formula & symmetry & case & functional & remark & result \\
\hline
BaCr(AsO4)2 & C2/m & at 600 K & r2SCAN+U & - & κ_lat 1.5 W/m-K; κ_lat without phonon-isotope scattering 1.5 W/m-K; lattice contribution to the thermal conductivity with 100 nm grains 1.4 W/m-K; thermal diffusivity of the lattice 0.57 mm²/s; volumetric heat capacity at constant volume 2.66 MJ/(m³ K); heat-capacity-weighted phonon–phonon linewidth in per cent of frequency 7.4 \\
ScIn(AsO4)2 & I-4m2, no. 119 & 300 K & r²SCAN & - & κ_lat 6.7 W/m-K; κ_lat without phonon-isotope scattering 6.7 W/m-K; lattice contribution to the thermal conductivity with 100 nm grains 4.9 W/m-K; thermal diffusivity of the lattice 2.6 mm²/s; volumetric heat capacity at constant volume 2.56 MJ/(m³ K); heat-capacity-weighted phonon–phonon linewidth in per cent of frequency 2.0 \\
SrCa2F6 & I4/mmm, no. 139 & 300 K & r²SCAN & - & κ_lat 5.7 W/m-K; κ_lat without phonon-isotope scattering 5.7 W/m-K; lattice contribution to the thermal conductivity with 100 nm grains 4.4 W/m-K; thermal diffusivity of the lattice 2.2 mm²/s; volumetric heat capacity at constant volume 2.56 MJ/(m³ K); heat-capacity-weighted phonon–phonon linewidth in per cent of frequency 3.0 \\
SrCuScS3 & Cmcm, no. 63 & 300 K & r²SCAN & - & κ_L along a 4.0 W/m-K; phonon thermal conductivity along b 2.1 W/m-K; lattice thermal conductivity κ_l in the c direction 2.2 W/m-K \\
Li4Ga3Si3O12Br sodalite & - & 300 K & r²SCAN & - & κ_lat 7.1 W/m-K; κ_lat without phonon-isotope scattering 7.1 W/m-K; lattice contribution to the thermal conductivity with 100 nm grains 3.5 W/m-K; thermal diffusivity of the lattice 3.4 mm²/s; volumetric heat capacity at constant volume 2.09 MJ/(m³ K); heat-capacity-weighted phonon–phonon linewidth in per cent of frequency 1.6 \\
MnPtAsO6 & C2/c, no. 15 & 300 K & r2SCAN+U & - & κ_lat 13 W/m-K; κ_lat without phonon-isotope scattering 13 W/m-K; lattice contribution to the thermal conductivity with 100 nm grains 7.7 W/m-K; thermal diffusivity of the lattice 4.5 mm²/s; volumetric heat capacity at constant volume 2.88 MJ/(m³ K); heat-capacity-weighted phonon–phonon linewidth in per cent of frequency 1.0 \\
NiSi (nickel monosilicide) & Pmmn, no. 59 & 600 K & r²SCAN & metallic, and in good metals electrons carry most of the heat; by r2SCAN, their part is 76 W/(m K) at 300 K; the lattice part leaves out scattering by electrons, so may be too high & κ_lat 6.9 W/m-K; κ_lat without phonon-isotope scattering 7.0 W/m-K; lattice contribution to the thermal conductivity with 100 nm grains 5.4 W/m-K; thermal diffusivity of the lattice 1.9 mm²/s; volumetric heat capacity at constant volume 3.54 MJ/(m³ K); heat-capacity-weighted phonon–phonon linewidth in per cent of frequency 3.0 \\
NaBa3SbO6 & R-3c, no. 167 & 300 K & r²SCAN & - & κ_L along a 3.6 W/m-K; phonon thermal conductivity along b 3.6 W/m-K; lattice thermal conductivity κ_l in the c direction 4.6 W/m-K \\
BaCr(PO4)2 & C2/m, no. 12 & 600 K & r2SCAN+U & - & κ_L along a 1.6 W/m-K; phonon thermal conductivity along b 2.6 W/m-K; lattice thermal conductivity κ_l in the c direction 1.1 W/m-K \\
xenotime-type lutetium phosphate & - & 600 K & r²SCAN & - & κ_L along a 6.8 W/m-K; phonon thermal conductivity along b 6.8 W/m-K; lattice thermal conductivity κ_l in the c direction 9.0 W/m-K \\
half-Heusler HfPdSn & - & 600 K & r²SCAN & - & κ_lat 7.4 W/m-K; κ_lat without phonon-isotope scattering 7.6 W/m-K; lattice contribution to the thermal conductivity with 100 nm grains 4.9 W/m-K; thermal diffusivity of the lattice 3.8 mm²/s; volumetric heat capacity at constant volume 1.95 MJ/(m³ K); heat-capacity-weighted phonon–phonon linewidth in per cent of frequency 1.3 \\
RhSb2 (rhodium diantimonide) & P21/c, no. 14 & 300 K & r²SCAN & - & κ_L along a 16 W/m-K; phonon thermal conductivity along b 18 W/m-K; lattice thermal conductivity κ_l in the c direction 17 W/m-K \\
V2GaC & P63/mmc & at 600 K & r²SCAN & metallic, and in good metals electrons carry most of the heat; by r2SCAN, their part is 34 W/(m K) at 300 K; the lattice part leaves out scattering by electrons, so may be too high & κ_lat 10 W/m-K; κ_lat without phonon-isotope scattering 10 W/m-K; lattice contribution to the thermal conductivity with 100 nm grains 8.0 W/m-K; thermal diffusivity of the lattice 3.2 mm²/s; volumetric heat capacity at constant volume 3.27 MJ/(m³ K); heat-capacity-weighted phonon–phonon linewidth in per cent of frequency 1.1 \\
K2SrCeSe4 & P2/m, no. 10 & 600 K & r2SCAN+rVV10 & - & κ_lat 1.6 W/m-K; κ_lat without phonon-isotope scattering 1.6 W/m-K; lattice contribution to the thermal conductivity with 100 nm grains 1.4 W/m-K; thermal diffusivity of the lattice 1.2 mm²/s; volumetric heat capacity at constant volume 1.33 MJ/(m³ K); heat-capacity-weighted phonon–phonon linewidth in per cent of frequency 3.4 \\
GdCuO3 & Pnma, no. 62 & 300 K & r²SCAN & - & κ_lat 9.2 W/m-K; κ_lat without phonon-isotope scattering 9.3 W/m-K; lattice contribution to the thermal conductivity with 100 nm grains 5.8 W/m-K; thermal diffusivity of the lattice 3.3 mm²/s; volumetric heat capacity at constant volume 2.82 MJ/(m³ K); heat-capacity-weighted phonon–phonon linewidth in per cent of frequency 1.4 \\
Ag2In2TeS3 & C2, no. 5 & 300 K & r2SCAN+rVV10 & - & κ_L along a 0.68 W/m-K; phonon thermal conductivity along b 0.49 W/m-K; lattice thermal conductivity κ_l in the c direction 0.65 W/m-K \\
Ba2SeF2 & I4/mmm, no. 139 & 300 K & r2SCAN+rVV10 & - & κ_L along a 4.9 W/m-K; phonon thermal conductivity along b 4.9 W/m-K; lattice thermal conductivity κ_l in the c direction 2.6 W/m-K \\
Ba5SeS4 & Immm & at 600 K & r2SCAN+rVV10 & - & κ_L along a 2.8 W/m-K; phonon thermal conductivity along b 2.7 W/m-K; lattice thermal conductivity κ_l in the c direction 2.3 W/m-K \\
Sr(VO)2(PO4)2 & Fdd2, no. 43 & 600 K & r2SCAN+U & - & κ_lat 2.5 W/m-K; κ_lat without phonon-isotope scattering 2.5 W/m-K; lattice contribution to the thermal conductivity with 100 nm grains 2.2 W/m-K; thermal diffusivity of the lattice 0.80 mm²/s; volumetric heat capacity at constant volume 3.14 MJ/(m³ K); heat-capacity-weighted phonon–phonon linewidth in per cent of frequency 3.2 \\
BaIn2As2 & P2/m, no. 10 & 300 K & r2SCAN+rVV10 & - & κ_L along a 2.4 W/m-K; phonon thermal conductivity along b 3.5 W/m-K; lattice thermal conductivity κ_l in the c direction 2.3 W/m-K \\
VCr2Ga & Ama2, no. 40 & 300 K & r²SCAN & metallic, and in good metals electrons carry most of the heat; the lattice part leaves out scattering by electrons, so may be too high & κ_lat 17 W/m-K; κ_lat without phonon-isotope scattering 19 W/m-K; lattice contribution to the thermal conductivity with 100 nm grains 13 W/m-K; thermal diffusivity of the lattice 6.4 mm²/s; volumetric heat capacity at constant volume 2.73 MJ/(m³ K); heat-capacity-weighted phonon–phonon linewidth in per cent of frequency 0.27 \\
InCrF4 & C2/m & at 300 K & r2SCAN+U+rVV10 & - & κ_lat 1.9 W/m-K; κ_lat without phonon-isotope scattering 2.0 W/m-K; lattice contribution to the thermal conductivity with 100 nm grains 1.8 W/m-K; thermal diffusivity of the lattice 0.89 mm²/s; volumetric heat capacity at constant volume 2.18 MJ/(m³ K); heat-capacity-weighted phonon–phonon linewidth in per cent of frequency 5.9 \\
ZnGa2Te4 (zinc gallium telluride) & I-42m, no. 121 & 300 K & r2SCAN+rVV10 & - & κ_L along a 6.9 W/m-K; phonon thermal conductivity along b 6.9 W/m-K; lattice thermal conductivity κ_l in the c direction 5.1 W/m-K \\
SrMnP2O7 & P21/c & at 600 K & r2SCAN+U & - & κ_L along a 1.4 W/m-K; phonon thermal conductivity along b 1.5 W/m-K; lattice thermal conductivity κ_l in the c direction 1.1 W/m-K \\
kotoite-type magnesium orthoborate & - & 600 K & r²SCAN & - & κ_lat 5.9 W/m-K; κ_lat without phonon-isotope scattering 6.1 W/m-K; lattice contribution to the thermal conductivity with 100 nm grains 5.1 W/m-K; thermal diffusivity of the lattice 1.6 mm²/s; volumetric heat capacity at constant volume 3.80 MJ/(m³ K); heat-capacity-weighted phonon–phonon linewidth in per cent of frequency 2.8 \\
hexagonal perovskite Ba5Ta4O15 & - & 300 K & r²SCAN & - & κ_lat 3.4 W/m-K; κ_lat without phonon-isotope scattering 3.4 W/m-K; lattice contribution to the thermal conductivity with 100 nm grains 2.7 W/m-K; thermal diffusivity of the lattice 1.5 mm²/s; volumetric heat capacity at constant volume 2.33 MJ/(m³ K); heat-capacity-weighted phonon–phonon linewidth in per cent of frequency 1.9 \\
AuAsO3 & C2/m, no. 12 & 600 K & r²SCAN & - & κ_L along a 7.4 W/m-K; phonon thermal conductivity along b 6.4 W/m-K; lattice thermal conductivity κ_l in the c direction 8.5 W/m-K \\
CrCl2 (chromium(II) chloride) & Pnnm, no. 58 & 300 K & r2SCAN+U & - & κ_lat 2.3 W/m-K; κ_lat without phonon-isotope scattering 2.3 W/m-K; lattice contribution to the thermal conductivity with 100 nm grains 1.9 W/m-K; thermal diffusivity of the lattice 1.4 mm²/s; volumetric heat capacity at constant volume 1.64 MJ/(m³ K); heat-capacity-weighted phonon–phonon linewidth in per cent of frequency 4.1 \\
CaAl2SiN4 & Pmn21 & at 300 K & r²SCAN & - & κ_lat 32 W/m-K; κ_lat without phonon-isotope scattering 33 W/m-K; lattice contribution to the thermal conductivity with 100 nm grains 14 W/m-K; thermal diffusivity of the lattice 14 mm²/s; volumetric heat capacity at constant volume 2.30 MJ/(m³ K); heat-capacity-weighted phonon–phonon linewidth in per cent of frequency 0.52 \\
InSnMoO6 & P42nm, no. 102 & 600 K & r2SCAN+U & - & κ_L along a 7.4 W/m-K; phonon thermal conductivity along b 7.4 W/m-K; lattice thermal conductivity κ_l in the c direction 8.2 W/m-K \\
Ca3Zr2SnN6 & C2/m, no. 12 & 600 K & r²SCAN & - & κ_lat 4.1 W/m-K; κ_lat without phonon-isotope scattering 4.1 W/m-K; lattice contribution to the thermal conductivity with 100 nm grains 3.2 W/m-K; thermal diffusivity of the lattice 1.4 mm²/s; volumetric heat capacity at constant volume 2.94 MJ/(m³ K); heat-capacity-weighted phonon–phonon linewidth in per cent of frequency 6.1 \\
Cu3Cr8SnS16 & R3m, no. 160 & 300 K & r²SCAN & metallic, and in good metals electrons carry most of the heat; the lattice part leaves out scattering by electrons, so may be too high & κ_lat 12 W/m-K; κ_lat without phonon-isotope scattering 12 W/m-K; lattice contribution to the thermal conductivity with 100 nm grains 5.0 W/m-K; thermal diffusivity of the lattice 5.6 mm²/s; volumetric heat capacity at constant volume 2.07 MJ/(m³ K); heat-capacity-weighted phonon–phonon linewidth in per cent of frequency 0.88 \\